Task: estimate the r2SCAN result for Ca3TeO4Br2 (Amm2).
Answer: elastic constant C11 135 GPa, elastic constant C12 24.4 GPa, elastic constant C13 16.7 GPa, elastic constant C22 126 GPa, elastic constant C23 15.1 GPa and elastic constant C33 48.8 GPa